Simulation summary

## Na2S4O6·2H2O in C2
r²SCAN results
minimum hydrogen–oxygen bond distance d_min: 0.97 Å
minimum sulfur–oxygen bond distance d_min: 1.46 Å
nearest-neighbour spacing d(S–S): 2.01 Å
minimum sodium–oxygen bond distance d_min: 2.34 Å

## FrCmSe2 in No. 166
r2SCAN+rVV10 results
Fr-site Vzz: -36.2 ×10²¹ V/m²
electric field gradient asymmetry η at the francium nucleus: 0.00
Se-site Vzz: -0.19 ×10²¹ V/m²
electric field gradient asymmetry η at the selenium nucleus: 0.28

## ZnO in Pbca
HSE06 results
calculated bandgap: 2.56 eV
experiment: ZnO (phase not stated): band gap 3.37 eV (bulk literature value)

## hexagonal WSe2 (0001)/tetragonal CdZnTe2 (100) [zincblende (110)] interface
r2SCAN+rVV10 with HSE06 band edges results
valence band lineup (WSe2 measured from CdZnTe2): 0.178 eV
conduction band lineup (WSe2 measured from CdZnTe2): 0.0643 eV

## orthorhombic perovskite yttrium cobaltite
r²SCAN results
ΔE_hull: 14 meV atom⁻¹
density ρ: 6.37 g cm⁻³

## Sr2Y4Sb3N2 in No. 139
r2SCAN+rVV10 results
cell volume per atom: 25.9 A^3/atom

## Rb4Y3PaS8 in No. 166
r2SCAN+rVV10 results
total magnetic moment per atom: 0.10 μB per atom

## Ba2Mg(BO3)2 in No. 166, potassium-for-barium substitution
r2SCAN with HSE06 band edges results
remark: further charges may be stable
ZPL of the conduction-band-to-defect transition (initial charge state 0): 5.67 eV
Franck–Condon shift for electron capture at charge 0: 1.05 eV
mean phonon energy of the q → q − 1 electron-capture transition with q = 0: 79 meV
Huang–Rhys factor (lower bound) for electron capture in the 0 charge state: 13.3
classical barrier for nonradiative electron capture in the 0 charge state: 5.06 eV
photoluminescence peak energy for radiative recombination of a conduction-band electron with the defect in charge state 0: 4.62 eV

## YMnCoGe2 in No. 22
TM results
calculated bandgap: 0.00 eV

## TiRuSi in No. 62, -2% uniaxial strain parallel to [010]
r²SCAN results
calculated bandgap: 0.00 eV

## ScMgRhIn3 in No. 51
r²SCAN results
400–700 nm absorption cross section per volume of a sphere in water in the small-particle limit: 13 μm²/μm³
700–1350 nm absorption cross section per volume of a sphere in water in the small-particle limit: 3.6 μm²/μm³

## Y8GeSi3Se4 in No. 166
r²SCAN results
average Bader volume of Y: 16.1 Å^3
average Bader volume of Ge: 34.3 Å^3
average Bader volume of Si: 34.3 Å^3
average Bader volume of Se: 33.3 Å^3

## La4Mg3Pd in No. 123
r²SCAN results
formation energy: -0.28 eV atom⁻¹

## Fe3GeC in Cmcm
r²SCAN results
average Bader volume of Fe: 10.1 Å^3
average Bader volume of Ge: 15.3 Å^3
average Bader volume of C: 8.6 Å^3

## NaMg2RuH7 in P63/mmc
r²SCAN results
energy spacing of the two uppermost valence bands: 0.00 eV

## ordered Hf0.75Ti0.25O2 in No. 2, T = 600 K
r²SCAN results
κL,a: 2.6 W/(m·K)
lattice thermal conductivity along the b axis: 2.6 W/(m·K)
phonon thermal conductivity parallel to c: 3.0 W/(m·K)

## BaCu2O2 in No. 141
r²SCAN results
vib. free energy (50 K): 44 meV atom⁻¹
vib. free energy (100 K): 40 meV atom⁻¹
vib. free energy (200 K): 20 meV atom⁻¹
vib. free energy (298 K): -8 meV atom⁻¹
vib. free energy (600 K): -136 meV atom⁻¹
vib. free energy (1000 K): -362 meV atom⁻¹

## tetragonal barium cyanamide
r²SCAN results
density ρ: 4.51 g cm⁻³
ΔE vs. competing phases: -430 meV atom⁻¹
cohesive energy: 5.75 eV atom⁻¹
experiment: BaCN2 (orthorhombic, Pn21a or Pnma): density 3.11 g/cm³ (single crystal, X-ray density, X-ray diffraction)

## MgS (magnesium sulphide) in No. 136, temperature: 300
r²SCAN results
max. principal κL (300 K, BTE, r2SCAN): 25.97 W/(m·K)
isotropic average of the lattice thermal conductivity tensor at room temperature without isotopic disorder (phonon Boltzmann equation, r2SCAN meta-GGA): 21.56 W/(m·K)
four-phonon scattering rate of heat-carrying phonons normalized to their total rate at room temperature (Boltzmann equation, r2SCAN functional): 12.3 %
κ-weighted median phonon MFP (r2SCAN, BTE, 300 K): 55.5 nm
phononic thermal conductivity κph parallel to the crystallographic a axis at room temperature from the BTE at the r2SCAN level: 18.25 W/(m·K)
κ_lat,b (300 K, BTE, r2SCAN): 18.25 W/(m·K)

## scheelite-type yttrium orthovanadate, lanthanum-for-yttrium substitution, 1-in-4 replacement
r²SCAN results
unit cell dimension a: 5.071 Å
lattice constant c: 11.39 Å
average distance from the dopant site to its 8 nearest neighbors: 2.476 Å
ΔV_atom/V_atom: 3.442 %

## stannite copper cadmium tin selenide in No. 121, +4.5% uniaxial strain parallel to [001]
SOGGA results
remark: without LO-TO splitting
highest-frequency Γ mode without LO–TO splitting: 224 cm^-1

## Tb3Cu3Sb4 in No. 220, terbium self-interstitial, growth conditions giving the lowest defect formation energy
r2SCAN with HSE06 band edges results
energy of formation for net charge +3 with the electron chemical potential at the VBM: 4.91 eV
energy of formation for net charge +2 with the electron chemical potential at the VBM: 5.34 eV

## TaV3Te8 in No. 187
r2SCAN+rVV10 results
cell volume per atom: 26.4 A^3/atom

## PrTl in No. 221
r²SCAN results
interband part of Im ε(ω) at a photon energy of 3 eV: 10
interband part of Im ε(ω) at a photon energy of 5 eV: 9.8

## Hg3SnSe2F6 in C2/m
r²SCAN results
average Bader volume of Hg: 24.7 Å^3
average Bader volume of Sn: 9.3 Å^3
average Bader volume of Se: 27.2 Å^3
average Bader volume of F: 15.2 Å^3

## ordered In0.25Ga0.75P in No. 6, under an applied pressure of 3 GPa
GFN1-xTB (tight binding) results
lowest q = 0 optical phonon frequency ν_opt (minus sign if imaginary): 46.87 cm^-1

## NbW3Si8 in No. 47
LDA results
remark: doubtful: it includes the strain energy of another functional's geometry
formation energy: -0.49 eV atom⁻¹

## Cs7Au5H2 in No. 71
r²SCAN results
unscreened intraband plasma energy: 1.72 eV
lowest bare plasma energy over all polarisations: 1.03 eV
lowest-energy plasmon: 6.30 eV
fraction of incident sunlight absorbed by an opaque specimen: 77 %
visible light transmittance of a 10 nm film: 89 %
spectral extent of optical hyperbolicity: 0.00 eV

## ordered ZnSe0.8S0.2 in No. 160, mobile holes (h⁺)
HSE06 + SOC results
maximum S²σ/τ at room temperature for abs(S) ≥ 100 μV/K: 3.1 ×10¹⁰ W/(m K² s)
maximum S²σ/τ at 600 K for abs(S) ≥ 100 μV/K: 13 ×10¹⁰ W/(m K² s)

## Ba2GeN in No. 62
r2SCAN+rVV10 results
bulk modulus B0: 39 GPa

## Cr2TiN2 in No. 12
r²SCAN results
total magnetic moment per atom: 0.00 μB per atom

## Cs3U3SnSe8 in R-3m
HSE06 results
calculated bandgap: 0.73 eV